First-principles data

K2TlInTe4 (potassium thallium indium telluride) (space group I-42m, no. 121); HSE06; calculated lowest direct bandgap 1.36 eV
Ba2GeO4 (space group I4/mmm, no. 139); AM05; average volume per atom 14.7 Å3/atom
BaLaMn2O6 (barium lanthanum manganese oxide) (space group Fm-3m, no. 225); r2SCAN+U; average volume per atom 12.0 Å3/atom
AuCu3-type YbTl3; linear response in PBEsol; dimensionless e-ph coupling constant 0.45